Simulation summary

Compound  Space group  Theory  Remark  Result
iron indium selenide  I4̄2m  r²SCAN+rVV10  -  total magnetic moment 0.00 μB/formula unit
Ba₂Ga₃Ge  Fmmm  r2SCAN  -  magnetic moment 0.00 μB/formula unit
erbium chloride  R3̄c  r2SCAN  4f moments left out  total magnetic moment 0.00 μB/formula unit
Be₂(HPO₃)(H₂PO₂)₂·H₂O  P1  PBE  -  total magnetic moment per formula unit 0.00 μB